With r2SCAN meta-GGA, we obtain for Nb$_{4}$Rh [R$\bar{3}$m] an energy above hull of 81 meV/atom, a cohesive energy of 6.41 eV/atom, a states at Fermi level of 0.76 per eV per atom, an unenhanced Sommerfeld coefficient of 9.00 mJ/(mol K²) and a density of 9.25 g/cm³.
With r2SCAN meta-GGA, we obtain for Ba2GeIr3O12 [R-3m] an energy above hull of 74 meV/atom, a cohesive energy of 5.03 eV/atom, a states at Fermi level of 0.09 per eV per atom, an unenhanced Sommerfeld coefficient of 4.0 mJ/(mol K²), a density of 7.62 g/cm³ and a formation energy with spin-orbit coupling of -1.521 eV/atom.
Calculations on Sc$_{2}$MnSi$_{2}$ [P4/mbm] with r2SCAN meta-GGA yield an energy above hull of 21 meV/atom, a cohesive energy of 4.86 eV/atom, a states at Fermi level of 0.42 per eV per atom, an unenhanced Sommerfeld coefficient of 4.95 mJ/(mol K²) and a density of 3.89 g/cm³.
With r2SCAN meta-GGA, we obtain for Hf$_{2}$NbFe [P4/mmm] an energy above hull of 98 meV/atom, a cohesive energy of 5.95 eV/atom, a states at Fermi level of 0.73 per eV per atom, an unenhanced Sommerfeld coefficient of 6.88 mJ/(mol K²), a density of 11.75 g/cm³ and a formation energy with spin-orbit coupling of -0.007 eV/atom.
Calculations on MoRh$_{3}$Zn$_{2}$ [P4/mmm] with r2SCAN meta-GGA yield an energy above hull of 25 meV/atom, a cohesive energy of 4.51 eV/atom, a states at Fermi level of 0.60 per eV per atom, an unenhanced Sommerfeld coefficient of 8.52 mJ/(mol K²) and a density of 10.81 g/cm³.
Calculations on Sc$_{2}$MgTiC [P4/mmm] with r2SCAN meta-GGA yield an energy above hull of 77 meV/atom, a cohesive energy of 4.78 eV/atom, a states at Fermi level of 0.57 per eV per atom, an unenhanced Sommerfeld coefficient of 6.70 mJ/(mol K²) and a density of 3.19 g/cm³.
Calculations on Ba$_{6}$Ag$_{2}$Al [Immm] with r2SCAN meta-GGA yield an energy above hull of 23 meV/atom, a cohesive energy of 2.55 eV/atom, a states at Fermi level of 0.75 per eV per atom, an unenhanced Sommerfeld coefficient of 15.93 mJ/(mol K²) and a density of 4.49 g/cm³.
Calculations on PtAg$_{5}$ [P$\bar{6}$2m] with r2SCAN meta-GGA yield an energy above hull of 21 meV/atom, a cohesive energy of 3.35 eV/atom, a states at Fermi level of 0.27 per eV per atom, an unenhanced Sommerfeld coefficient of 3.90 mJ/(mol K²), a density of 12.04 g/cm³ and a formation energy with spin-orbit coupling of 0.002 eV/atom.